YNi4Ga in No. 187 by r2SCAN meta-GGA -> 4d-projected local density of states at the Fermi level per eV per yttrium atom 0.36, 3d-projected local density of states at the Fermi level per eV per nickel atom 0.66, 4s-projected local density of states at the Fermi level per eV per gallium atom 0.035, 4p-projected local density of states at the Fermi level per eV per gallium atom 0.37
D0a Cu3Al(021) deposited on hexagonal TaB2(10-11) by r2SCAN+rVV10 -> work of interfacial separation 3.00 J m⁻², shortest interfacial contact distance 2.13 Å, work function of Cu3Al minus that of TaB2 0.38 eV
LaAuZn2Ga in No. 22 by optB86b-vdW -> electronic density of states near the Fermi level (within about 0.4 eV) 0.619 states/eV per atom
LiH2SeI in Pmma by r2SCAN+rVV10 shifted to the HSE06 gap -> long-wavelength limit of the optical refractive index n∞ 1.95, high-frequency dielectric constant 3.80, refractive index at 589 nm 2.01, static electronic birefringence 0.236, Δn(589 nm) 0.275, Abbe number 22
MgInNpCl6 in No. 163 by r2SCAN+U -> average volume per atom 31.2 Å^3/atom
Lu2Be2CoGaO8 in P21/c by HSE06 hybrid DFT -> calculated band gap 4.43 eV
cubic GaN(110) deposited on cubic BP(110) by r2SCAN+rVV10 -> work of separation (WoS) 4.09 J m⁻², shortest interfacial contact distance 1.58 Å, dipole at the interface -1.39 eV
Cs2SnI4Br2 in No. 12 by r2SCAN+rVV10 -> 5p-projected electron count per Cs site in the occupied bands 6.0, DOS-weighted average of E − E_VBM over occupied Cs 5p states -7.35 eV, 5s-projected electron count per Sn site in the occupied bands 1.3, DOS-weighted average of E − E_VBM over occupied Sn 5s states -7.51 eV, 5p-projected electron count per Sn site in the occupied bands 2.0, 5p-projected electron count per I site in the occupied bands 5.4